At the PBEsol+SOC level, ZnGa intermetallic [R$\bar{3}$m] shows a conventional cell volume (hexagonal axes, Z = 3) of 95.20 Å³.
At the HSE12 level, ordered Hg$_{0.75}$Cd$_{0.25}$Se$_{0.5}$Te$_{0.5}$ [R3m] shows a conventional cell volume (hexagonal axes, 24 atoms) of 769.9 Å³.